{"formula": "intermetallic Au2Cu", "sg": "P-3m1, no. 164", "xc": "SevenNet-0 (machine-learned potential)", "unit-cell volume [Å³]": 49.08, "number of formula units Z": 1}
{"formula": "intermetallic Hf2Zn3Al3", "sg": "P4mm, no. 99", "xc": "DFT-r2SCAN", "volume of the unit cell [Å³]": 130.1, "number of formula units Z": 1}
{"formula": "Sc2BiO4Cl", "sg": "P4/mmm, no. 123", "xc": "DFT-PBEsol", "unit-cell volume (8 atoms) [Å³]": 139.5, "volume per atom [Å³]": 17.43}
{"formula": "K2Ba2SCl4", "sg": "Pmm2, no. 25", "xc": "DFT-r2SCAN", "unit cell volume [Å³]": 858.1, "number of formula units Z": 3}
{"formula": "Cu3Zn", "sg": "P-6m2", "xc": "DFT-r2SCAN", "cell volume V [Å³]": 47.80, "number of atoms in the cell": 4}
{"formula": "FePd3", "sg": "R-3m", "xc": "HISS", "unit-cell volume (hexagonal axes, 12 atoms) [Å³]": 173.5}
{"formula": "intermetallic Ni3Fe", "sg": "Pmmn, no. 59", "xc": "PET-OMat-S (machine-learned potential)", "unit cell volume (Z = 2) [Å³]": 87.88}
{"formula": "magnesium copper zinc oxide (Mg2Cu3ZnO6)", "sg": "Pm, no. 6", "xc": "r2SCAN+rVV10", "conventional cell volume (Z = 1) [Å³]": 116.2}
{"formula": "CSi3", "sg": "P-4m2, no. 115", "xc": "DFT-PBEsol", "unit-cell volume (Z = 1) [Å³]": 58.31}
{"formula": "PtTa2P3F3", "sg": "Cm, no. 8", "xc": "r2SCAN+rVV10", "unit-cell volume (Z = 2) [Å³]": 290.1}
{"formula": "Li2Sn5", "sg": "P4/mbm", "xc": "DFT-r2SCAN", "unit cell volume [Å³]": 329.1, "number of formula units Z": 2, "volume per atom [Å³]": 23.51}
{"formula": "intermetallic LuPtSn", "sg": "P-62m, no. 189", "xc": "DFT-r2SCAN", "cell volume V (9 atoms) [Å³]": 187.7}
{"formula": "lutetium osmium boride (LuOs3B2)", "sg": "P6/mmm, no. 191", "xc": "DFT-r2SCAN", "conventional cell volume (Z = 1) [Å³]": 78.60}
{"formula": "C6H14N2", "sg": "P21/c, no. 14", "xc": "HSE06+D3", "unit cell volume [Å³]": 334.9, "number of formula units Z": 2}
{"formula": "LaNiSn2Ge", "sg": "I4mm", "xc": "r2SCAN+rVV10", "cell volume V (Z = 2) [Å³]": 218.8, "volume per atom [Å³]": 21.88}
{"formula": "manganese iron boride (MnFeB2)", "sg": "Amm2, no. 38", "xc": "HISS", "volume of the unit cell [Å³]": 69.63, "number of formula units Z": 2}
{"formula": "Tc2Pd4N", "sg": "P3m1", "xc": "DFT-r2SCAN", "volume of the unit cell [Å³]": 93.17, "number of atoms in the cell": 7}
{"formula": "lithium nickel manganese oxide (Li3NiMnO5)", "sg": "C2/m, no. 12", "xc": "r2SCAN+U", "unit-cell volume [Å³]": 331.6, "number of formula units Z": 4}
{"formula": "spinel LiTi2O4", "sg": "Fd-3m", "xc": "DFT-r2SCAN", "unit cell volume [Å³]": 590.2, "number of atoms in the cell": 56, "volume per atom [Å³]": 10.54}
{"formula": "intermetallic Ni2Al3", "sg": "I4/mmm, no. 139", "xc": "BEEF-vdW", "conventional cell volume [Å³]": 128.9, "number of formula units Z": 2, "volume per atom [Å³]": 12.89}
{"formula": "intermetallic SrAlSn", "sg": "P-6m2, no. 187", "xc": "DFT-r2SCAN", "cell volume V (6 atoms) [Å³]": 175.7}
{"formula": "potassium tantalum niobium oxide (K2TaNbO6)", "sg": "Fm-3m, no. 225", "xc": "MS2", "cell volume V [Å³]": 517.1, "number of formula units Z": 4}
{"formula": "scandium nitride (Sc2N)", "sg": "R-3m, no. 166", "xc": "rMS-RPBEl", "cell volume V (hexagonal axes) [Å³]": 296.9, "number of atoms in the cell": 18}
{"formula": "intermetallic Pr2Cu5Al5", "sg": "Pmmm, no. 47", "xc": "DFT-r2SCAN", "unit cell volume (Z = 1) [Å³]": 203.3, "volume per atom [Å³]": 16.94}